Calculated properties

Cu2ZnSiTeS3 (Cm) by DFT (r2SCAN) (remark: signs depend on the cell's orientation) => second-harmonic generation coefficient d31 22.1 pm/V, second-harmonic generation coefficient d33 17.3 pm/V, second-harmonic generation coefficient d13 11.9 pm/V, second-harmonic generation coefficient d12 5.21 pm/V, second-harmonic generation coefficient d11 4.18 pm/V, second-harmonic generation coefficient d32 3.21 pm/V